| crystal | space group | system | theory | median mean free path (MFP) of heat-conducting phonons [nm] | median group velocity of heat-carrying phonons [km s⁻¹] | τ_median of heat-conducting phonons [ps] |
|---|---|---|---|---|---|---|
| ordered W0.25Mo0.75Te0.5Se0.5S | P3m1, no. 156 | at 600 K | r²SCAN+rVV10 | 75 | 2.8 | 18 |
| P2Te2O9 | Cc, no. 9 | at 600 K | r²SCAN | 13 | 2.4 | 4.9 |
| AgCuAl2O4 | P-6m2, no. 187 | at 600 K | r²SCAN | 14 | 4.8 | 2.7 |
| BaAgCrSe3 | P21/m, no. 11 | at 300 K | r²SCAN | 30 | 2.0 | 14 |
| MgMn3O7 | R-3, no. 148 | at 300 K | r²SCAN+U | 150 | 4.7 | 28 |
| Ge2S5 | P-1, no. 2 | at 300 K | r²SCAN+rVV10 | 23 | 1.6 | 13 |
| BPS4 | I222, no. 23 | at 600 K | r²SCAN+rVV10 | 11 | 6.8 | 1.7 |
| TiRuIrAl | F-43m, no. 216 | at 300 K | r²SCAN | 72 | 3.2 | 23 |
| Tl2ZrS3 | P21/m, no. 11 | at 300 K | r²SCAN+rVV10 | 6.0 | 1.5 | 9.0 |
| CaAlH5 | P21/c, no. 14 | at 600 K | r²SCAN | 13 | 3.6 | 2.6 |
| ZnFeRhO4 | Imma, no. 74 | at 300 K | r²SCAN+U | 170 | 3.1 | 45 |
| Gd3InO6 | R-3 | at 600 K | r²SCAN | 51 | 2.6 | 17 |